Computed values

Within r²SCAN, LiCrS<sub>2</sub> (R-3m) is found to have a volume of the conventional unit cell (hexagonal axes) of 190.7 Å³, a number of atoms in the cell of 12 and a volume per atom of 15.89 Å³. Within HISS, Ni2C (Pnnm) is found to have a unit cell volume of 55.06 Å³ and a number of atoms in the cell of 6. Within PBEsol+D3(BJ), TlSbO<sub>2</sub> (P4mm) is found to have a cell volume (Z = 1) of 68.39 Å³ and a volume per atom of 17.10 Å³. CsK<sub>2</sub>AsO<sub>4</sub> (I-42m) was studied in GGA-PBEsol, where its conventional cell volume (Z = 2) equals 320.6 Å³. RuNiSn<sub>8</sub> (I-4c2) was studied in SevenNet-0 (machine-learned potential), where its conventional cell volume (Z = 4) equals 931.8 Å³ and its volume per atom equals 23.30 Å³. Within DFT-LDA, Na<sub>2</sub>Sn<sub>2</sub>O<sub>3</sub> (R-3m) is found to have a unit cell volume (hexagonal axes) of 355.8 Å³, a number of formula units Z of 3 and a volume per atom of 16.94 Å³. Within PBEsol+D3, Cd<sub>3</sub>Zn<sub>3</sub>Se<sub>5</sub>Te (P3m1) is found to have a unit cell volume (12 atoms) of 310.0 Å³. Within PET-MAD-S 1.6 (machine-learned potential), ordered CdS<sub>0.75</sub>Se<sub>0.25</sub> (I4/mmm) is found to have a volume of the conventional unit cell (16 atoms) of 334.0 Å³ and a volume per atom of 20.88 Å³. Cs<sub>2</sub>Pb<sub>2</sub>Te<sub>3</sub> (C2/c) was studied in r2SCAN+rVV10, where its cell volume equals 1194 Å³, its number of formula units Z equals 4 and its volume per atom equals 42.64 Å³. Within r²SCAN, Pt<sub>4</sub>SiGe<sub>3</sub> (Pm) is found to have a unit-cell volume of 128.8 Å³ and a number of formula units Z of 1. CaCN<sub>2</sub> (calcium cyanamide) (C2/m) was studied in MACE-MPA-0 (machine-learned potential), where its unit cell volume (Z = 2) equals 120.4 Å³ and its volume per atom equals 15.06 Å³. Sc<sub>3</sub>Mn<sub>4</sub>Al<sub>4</sub> (Immm) was studied in r²SCAN, where its conventional cell volume equals 399.3 Å³, its number of atoms in the cell equals 22 and its volume per atom equals 18.15 Å³.